RbScO2 [P6_3/mmc, hexagonal] was studied in PBEsol (remark: without LO-TO splitting), where its highest zone-center phonon equals 583 cm⁻¹. Li2U2ZrS6 [C2/m] was studied in r2SCAN, where its formation energy equals -1.8 eV per atom. Within r2SCAN with spin–orbit coupling, YVMnSi2 [I-4m2, tetragonal] is found to have a magnetic anisotropy constant of 0.41 MJ/m³, a magnetic anisotropy energy of 0.11 meV per magnetic atom and a spin magnetisation of 0.11 T. Within LDA, InSnSb [P3m1, trigonal] (uniaxial strain ε = -1.5% along [0001]) is found to have a density of states within about 0.2 eV of the Fermi level of 0.410 states/eV per atom, an energy relative to the unstrained cell of 0.652 meV/atom and a uniaxial stress, positive in tension of -0.604 GPa. Within r2SCAN, Pd3Au4In [Immm, orthorhombic] is found to have a states at Fermi level with spin-orbit coupling of 0.38 per eV per atom. Within r2SCAN, amorphous Cu56B22P22 (at.%) (remark: a learned potential made the glass; this method failed its lab check) is found to have a total thermal conductivity at 300 K of 3.00 W/(m K), an electronic thermal conductivity at 300 K of 2.56 W/(m K) and a vibrational thermal conductivity at 300 K of 0.44 W/(m K). Within Boltzmann equation in r2SCAN, La2BeGeO6 [C2, monoclinic] (temperature: 300) is found to have a mean lattice thermal conductivity at 300 K by the Boltzmann equation in r2SCAN of 12.10 W/(m K), a lattice thermal conductivity in r2SCAN at 300 K in the worst direction of 4.99 W/(m K), a ratio of the lattice thermal conductivity in r2SCAN at 300 K in the best direction to that in the worst of 3.2, a mean width of the phonons, as a share of their frequency, in r2SCAN at 300 K of 1.4 % and a share of the lattice thermal conductivity that is tunnelling between modes at 300 K by the Boltzmann equation in r2SCAN of 2.54 %. Within r2SCAN, Zr2AuAl2 [P4/mbm] is found to have a density of states within about 0.2 eV of the Fermi level of 0.315 states/eV per atom.